First-principles data

[PBEsol] tetragonal SnAl2Te [I-42d, #122] (remark: doubtful): electron effective mass = 0.17 m_e
[r2SCAN+rVV10] tetragonal NpK4S5 [I4/m, #87]: electron effective mass = 3.60 m_e
[r2SCAN+rVV10] Rb2Mn2C12O12·2H2O [P21/c]: electron effective mass = 42.00 m_e
[r2SCAN+rVV10] C11H9F2N3O [P-1]: electron effective mass = 47.00 m_e
[r2SCAN] monoclinic ZrHfAmKO6 [Cm, #8]: electron effective mass = 22.00 m_e
[WC] trigonal ordered Mg0.5Cd0.5S0.5Se0.5 [P3m1, #156], at 6 GPa: electron effective mass = 0.17 m_e
[r2SCAN] BaLaAuO3 [Cmcm]: electron effective mass = 1.00 m_e
[r2SCAN+rVV10] triclinic (C4H6O6)(C4H4N2) [P1, #1]: electron effective mass = 6.40 m_e
[r2SCAN+rVV10] monoclinic PuHo2Tl3S6 [C2/m, #12]: electron effective mass = 18.00 m_e
[r2SCAN+rVV10] rhombohedral Mo3Te5Se [R3, #146]: electron effective mass = 2.04 m_e
[r2SCAN+rVV10] Ca3Mg2Cu2Sb4 [P-3m1]: electron effective mass = 0.36 m_e
[PBEsol] rhombohedral AlLi2NaF6 [R-3, #148]: electron effective mass = 0.64 m_e